With r²SCAN + spin-orbit coupling, we obtain for SrAg2Te2 [P-3m1] an intrinsic a-axis conductivity normalised by the relaxation time τ at 600 K of 1.7e-05 ×10¹⁸ per Ω m s, an intrinsic a-axis conductivity normalised by the relaxation time τ at 900 K of 0.0017 ×10¹⁸ per Ω m s, an intrinsic σ/τ along c at 600 K of 1.7e-05 ×10¹⁸ per Ω m s and an intrinsic σ/τ along c at 900 K of 0.0018 ×10¹⁸ per Ω m s.
With r2SCAN meta-GGA, we obtain for Ca2Cu2Sn3 [Cmcm] a first-neighbor distance r(Cu–Cu) of 2.63 Å, a dNN(Cu–Sn) of 2.63 Å, a dNN(Ca–Cu) of 3.06 Å and a dNN(Ca–Sn) of 3.20 Å.